{"formula": "Mg2 Mn1 O6 Ta1", "sg": "P1", "xc": "r2SCAN+U and HSE06", "remark": "signs depend on the cell's orientation", "d31 [pC/N]": 0.8, "d32 [pC/N]": 3.4, "d33 [pC/N]": -3.6, "d34 [pC/N]": -7.5, "d35 [pC/N]": 0.4, "d36 [pC/N]": 0.4}
{"formula": "Al1 Ba1 F5", "sg": "P212121", "xc": "DFT-r2SCAN", "remark": "signs depend on the cell's orientation", "d14 [pC/N]": -4.8, "d25 [pC/N]": 0.9, "d36 [pC/N]": -3.2}
{"formula": "Cr1 Gd1 O4", "sg": "I4122", "xc": "r2SCAN+U and HSE06", "remark": "signs depend on the cell's orientation", "d14 [pC/N]": -3.2}
{"formula": "Ca1 Cr1 La1 Mn1 O6", "sg": "Pc", "xc": "r2SCAN+U and HSE06", "remark": "signs depend on the cell's orientation", "d11 [pC/N]": 1.6, "d12 [pC/N]": -0.7, "d13 [pC/N]": -1.1, "d15 [pC/N]": -0.5, "d24 [pC/N]": 0.4, "d26 [pC/N]": 0.0}
{"formula": "B5 Ca1 F3 O7", "sg": "Cmc21", "xc": "DFT-r2SCAN", "remark": "signs depend on the cell's orientation", "d15 [pC/N]": 1.1, "d24 [pC/N]": -0.8, "d31 [pC/N]": -0.8, "d32 [pC/N]": 1.1, "d33 [pC/N]": 5.1}
{"formula": "15R-SiC", "xc": "DFT-r2SCAN", "remark": "signs depend on the cell's orientation", "d15 [pC/N]": 0.1, "d22 [pC/N]": 0.0, "d31 [pC/N]": 0.0, "d33 [pC/N]": 0.1}
{"formula": "As4 Be1 Sn2 Zn1", "sg": "I-42m", "xc": "DFT-r2SCAN", "remark": "signs depend on the cell's orientation", "d14 [pC/N]": -1.4, "d36 [pC/N]": -0.7}